Calculated properties

r2SCAN with HSE06 band edges predicts that chromium on the scandium site (Cr(Sc)) in tetragonal ScGeSbO6 in P42nm, No. 102 (remark: further charges may be stable; Its formation energy is below zero at every Fermi level, so either the crystal takes up this defect in bulk, or a competing phase that would limit it isn't listed) has a transition level ε(+2/+1) measured from the VBM of 0.50 eV, a transition level ε(+2/+1) measured down from the CBM of 3.29 eV, a transition level ε(+1/0) measured from the VBM of 1.36 eV and a transition level ε(+1/0) measured down from the CBM of 2.43 eV.